DFT results

[PET-OMat-S (machine-learned potential)] TiTaNbC3 (P4mm): lowest zone-center optical phonon frequency (negative if imaginary) = 86.89 cm-1
[HSE06 + SOC] Ca4LaO(BO3)3 (Cm), electron transport: largest ratio of power factor to scattering time at 300 K with a thermopower of at least 100 μV/K in magnitude = 6.1 ×10¹⁰ W/(m K² s)
[DFT (r2SCAN)] AgMg5S6 (C2/m): plasma frequency = 1.64 eV, r.m.s. Fermi speed = 2.25 ×10⁵ m/s, product of electrical resistivity ρ and carrier mean free path λ = 45.1 ×10⁻¹⁶ Ω m², lowest Drude plasma frequency = 0.74 eV, maximum Drude plasma frequency = 2.32 eV, figure of merit ρλ along the optimal transport axis = 25.0 ×10⁻¹⁶ Ω m²
[HSE06 + SOC] AgAsS (Pnma), hole-type charge carriers: largest ratio of power factor to scattering time at 300 K with a thermopower of at least 100 μV/K in magnitude = 3.5 ×10¹⁰ W/(m K² s)